DFT results

With r²SCAN, we obtain for the Ba-Ag-Zn-In compound Ba<sub>2</sub>AgZn<sub>4</sub>In<sub>3</sub> in P-4m2, #115 an unscreened Drude plasma frequency ħω_p of 4.14 eV, a lowest unscreened intraband plasma energy over electric-field directions of 3.20 eV, a lowest-energy plasmon of 10.23 eV, a plasmonic quality factor −ε<sub>1</sub>/ε<sub>2</sub> at 633 nm of 0.40, a solar-weighted absorptance of an optically thick sample of 37 % and a T<sub>lum</sub> (film thickness 10 nm) of 26 %. With r²SCAN+rVV10, we obtain for lithium metavanadate in R-3, #148 a net magnetization of 0.00 μB/atom. Calculations on HfSi<sub>6</sub>C<sub>2</sub>Ge<sub>5</sub> in R3m, #160 with GGA-PBEsol (remark: without LO-TO splitting) yield a highest Γ-point phonon frequency of 710 cm-1. Calculations on the copper manganese sulfide CuMn<sub>5</sub>S<sub>8</sub> in F-43m, #216 with r²SCAN yield a lightness (L*) of 63, an a* coordinate in CIELAB color space of 5, a b* coordinate in CIELAB colour space of -4 and a colour coordinate C* (CIELAB) of 6. With r²SCAN+rVV10, we obtain for amorphous Sn72In23Ga5 oxide (remark: a learned potential made the glass) a dielectric constant (electronic part) of 4.30 and a static dielectric constant ε<sub>0</sub> of 14.1. Calculations on n-type carriers in barium hafnium sulfide Ba<sub>3</sub>Hf<sub>2</sub>S<sub>7</sub> in I4/mmm, #139 with HSE06 + SOC yield a Seebeck coefficient at room temperature and a carrier concentration of 1e+18 cm⁻³ of -414 uV/K, a Seebeck coefficient at room temperature and a carrier concentration of 1e+19 cm⁻³ of -219 uV/K and a Seebeck coefficient at room temperature and a carrier concentration of 1e+20 cm⁻³ of -75 uV/K. Calculations on cubic monocalcium silicate perovskite in Pm-3m, #221 with GW (G₀W₀@r²SCAN) yield a calculated minimum direct band gap of 8.27 eV, a quasiparticle renormalization factor Z at the VBM of 0.81 and a Z factor at the conduction band edge of 0.85. Calculations on Nb<sub>2</sub>Pt<sub>3</sub>S<sub>6</sub>Se<sub>4</sub> in P3m1, #156 with r²SCAN+D3(BJ) yield a density of states within about 0.4 eV of the Fermi energy of 0.282 states/eV per atom.